Calculated properties

At the HSE06 level, PtSi2 (Fm-3m) shows a lowest optical phonon frequency at Γ (imaginary shown as negative) of 259.6 cm-1.
According to PET-OMAD-S (machine-learned potential), Al2B3P4Sb (R3m) (keeping the Al2B3P4As lattice) has a lowest optical phonon frequency at Γ (imaginary shown as negative) of 60.38 cm-1.
According to SevenNet-l3i5 (machine-learned potential), BaAuCuZn (R3m) has a lowest optical phonon frequency at Γ (imaginary shown as negative) of 49.32 cm-1.
At the HSE06 level, NiAu5 (Cmmm) shows a lowest optical phonon frequency at Γ (imaginary shown as negative) of 70.58 cm-1.
At the SG4 level, Ti (P6/mmm) (+2.4% axial strain along [1-100] at fixed cross-section) shows a lowest optical phonon frequency at Γ (imaginary shown as negative) of 127.1 cm-1.
At the r2SCAN+D3(BJ)-ATM level, Cs2CaCd2Te4 (C2/m) shows a lowest optical phonon frequency at Γ (imaginary shown as negative) of 41.43 cm-1, a ⟨ε_∞⟩ of 5.380 and a directionally averaged long-wavelength refractive index of 2.320.
According to r²SCAN, TiMo4Al3 (I4/mmm) has a lowest optical phonon frequency at Γ (imaginary shown as negative) of 96.45 cm-1.
At the r²SCAN level, K6Zn3O (C2/m) (keeping the K6Hg3O lattice) shows a lowest optical phonon frequency at Γ (imaginary shown as negative) of 11.53 cm-1.
At the GFN1-xTB (tight binding) level, WMoS4 (P-6m2) (-3% uniaxial strain parallel to [11-20]) (remark: doubtful: it relaxed to a cell whose proportions differ from the given one's by over 8%) shows a lowest optical phonon frequency at Γ (imaginary shown as negative) of 21.98 cm-1.
At the r²SCAN level, CaTiIrIn (F-43m) shows a lowest optical phonon frequency at Γ (imaginary shown as negative) of 127.0 cm-1.
According to SevenNet-0 (machine-learned potential), BaCoNiAs2 (I-4m2) has a lowest optical phonon frequency at Γ (imaginary shown as negative) of 53.57 cm-1.
According to PBEsol, Y3AlGeO8 (Cm) has a lowest optical phonon frequency at Γ (imaginary shown as negative) of -76.76 cm-1, a ⟨ε_∞⟩ of 4.075 and a directionally averaged long-wavelength refractive index of 2.019.
According to PBEsol, HfTi3Zn2 (P4mm) has a lowest optical phonon frequency at Γ (imaginary shown as negative) of 100.8 cm-1.
According to PBEsol, InAl2As2Sb (Cm) has a lowest optical phonon frequency at Γ (imaginary shown as negative) of 57.65 cm-1.
At the vdW-DF3-opt2 level, NbAs (I4_1md) ((110)-plane biaxial strain: -2%) shows a lowest optical phonon frequency at Γ (imaginary shown as negative) of 149.8 cm-1.
According to r²SCAN, WH (P63/mmc) (-4.5% biaxial strain in the (0001) plane, other dimensions held) has a lowest optical phonon frequency at Γ (imaginary shown as negative) of 160.7 cm-1.